First-principles data

| formula | space group | system | functional | remark | result |
|---|---|---|---|---|---|
| RbSn$_{2}$BrCl$_{4}$ | I4/mcm, no. 140 | - | r2SCAN+rVV10 | - | mean net atomic charge of Rb from Bader analysis 0.87 e; mean net atomic charge of Sn from Bader analysis 1.29 e; mean net atomic charge of Br from Bader analysis -0.64 e; mean net atomic charge of Cl from Bader analysis -0.70 e |
| C16H14Cl2Cu2N2O2 | P21/c | - | r2SCAN+rVV10 | - | n(N 2p) per atom summed over filled states 3.6; occupied N 2p band centre relative to the VBM -5.30 eV; n(H 1s) per atom summed over filled states 0.7; occupied H 1s band centre relative to the VBM -6.32 eV; n(Cu 3d) per atom summed over filled states 9.5; occupied Cu 3d band centre relative to the VBM -1.39 eV |
| BaCaSb$_{4}$ | Pm, no. 6 | (10$\bar{2}$) surface plane, terminated by a half-occupied layer of Sb, with Sb and Ba beneath | r2SCAN+rVV10 | - | electron work function 3.58 eV |
| NaBi2TaO6 | R3 | - | DFT-PBEsol | - | lowest optical phonon frequency at Γ (imaginary shown as negative) 83.06 cm-1; ε$_{∞}$ (isotropic average) 5.596; polarization-averaged long-wavelength refractive index 2.366; linear birefringence (e-ray index minus o-ray index) -0.118 |
| K5Te3 | I4/m | - | r2SCAN+rVV10 | - | highest phonon frequency ω$_{max}$ 182 cm-1; average phonon frequency ⟨ω⟩ 92 cm-1; θ$_{D}$ (from mean phonon frequency) 176 K; widest phononic band gap 0 cm-1; zero-point vibrational energy (ZPVE) 17.1 meV atom⁻¹; heat capacity per unit mass at constant volume and 298 K 0.339 J/(g K) |
| CoMoF$_{7}$ | P$\bar{3}$, no. 147 | - | r2SCAN+U+rVV10 | - | computed bandgap 1.38 eV |
| Hf4NiGa | I422 | - | DFT-r2SCAN | - | Drude plasma energy ħω_p averaged over directions 3.018 eV; in-plane Drude plasma frequency 2.346 eV; intraband plasma frequency ω$_{p}$ (E ∥ c) 4.040 eV; bulk resistivity × MFP, directional mean 16.00 10⁻¹⁶ Ω m²; ρλ perpendicular to the c-axis 22.24 10⁻¹⁶ Ω m²; ρλ along the c-axis 10.25 10⁻¹⁶ Ω m² |
| BaSrLi$_{2}$Sb$_{2}$ | P$\bar{3}$m1, no. 164 | - | DFT-r2SCAN | - | volume 30.1 Å³ per atom |
| Y$_{2}$CoCuC | P4/mmm, no. 123 | - | DFT-r2SCAN | - | ε′(633 nm) 2.7; imaginary part of the dielectric constant at a wavelength of 633 nm 14 |
| KMo$_{2}$P$_{3}$O$_{14}$ | P2$_{1}$, no. 4 | - | DFT-r2SCAN | - | V$_{zz}$(K) -0.85 ×10²¹ V/m²; EFG asymmetry parameter η at the K site 0.42; modulus of the potassium nuclear quadrupole coupling e²Qq/h 1.24 MHz; highest nuclear quadrupole resonance frequency of potassium 0.638 MHz |
| CaTa$_{2}$O(P$_{4}$O$_{13}$)(P$_{2}$O$_{7}$) | C2/m, no. 12 | Cl incorporated on the O sublattice (Cl$_{\mathrm{O}}$), Wyck. 4i, x/a = 0.28, y/b = 0, z/c = 0.46 | r2SCAN with HSE06 band edges | further charges may be stable | number of unpaired electrons per defect of charge +1 0.00; number of unpaired electrons per defect of charge 0 1 |
| Al$_{4}$SbPBi$_{2}$ | I$\bar{4}$, no. 82 | - | r2SCAN+SOC | - | effective mass of electrons 0.12 m0 |